Calculated properties

| Formula | Space group | Case | Method | Remark | Top optical phonon [cm-1] |
|---|---|---|---|---|---|
| Ge1 In1 P1 | Pmn2₁, No. 31 | - | r2SCAN+rVV10 | without LO-TO splitting | 363 |
| Zr3Ta5Si8 | Pm | - | PET-MAD-S 1.6 (machine-learned potential) | without LO-TO splitting | 470 |
| CuAl2-type Zr₂Ni | - | +2.25% uniaxial strain along [110], other dimensions held | DFT-HSE06 | without LO-TO splitting | 199 |
| Al1 Hf1 Zr1 | P6₃/mmc, No. 194 | - | PET-OMat-S (machine-learned potential) | without LO-TO splitting | 292 |
| Ag1 K2 O2 Rb1 | I4/mmm, No. 139 | - | PET-OMat-S (machine-learned potential) | without LO-TO splitting | 492 |
| ordered CaAuP₀.₅Sb₀.₅ | P3m1, No. 156 | - | DFT-PBEsol | without LO-TO splitting | 214 |
| Ag1 La1 Pb1 Se1 Te2 | Cmcm, No. 63 | - | DFT-r2SCAN | without LO-TO splitting | 147 |
| Ag2 Co1 F7 Sc1 | Imma, No. 74 | - | r2SCAN+U | has imaginary modes; without LO-TO splitting | 553 |
| Ba1 Bi1 O6 Ta1 | P3̄1c, No. 163 | - | DFT-r2SCAN | without LO-TO splitting | 709 |
| InGa2Al3Sb6 | Pmm2 | - | PET-OMAD-S (machine-learned potential) | without LO-TO splitting | 324 |
| In5 Sn1 | C2, No. 5 | - | DFT-PBEsol | without LO-TO splitting | 117 |
| Cu3 Ti1 | Pmmn, No. 59 | -3% uniaxial strain along [010], other dimensions held | DFT-PBEsol | without LO-TO splitting | 294 |
| Al1 F9 In2 | P321, No. 150 | - | DFT-r2SCAN | without LO-TO splitting | 687 |
| YHOSe | P21/m | - | DFT-HSE06 | without LO-TO splitting | 3698 |
| BaLa2CoS5 | I4/mcm | - | DFT-r2SCAN | without LO-TO splitting | 374 |
| ordered Mg₀.₁₂₅Hg₀.₂₅Zn₀.₆₂₅Te | P3m1, No. 156 | - | DFT-PBEsol | without LO-TO splitting | 281 |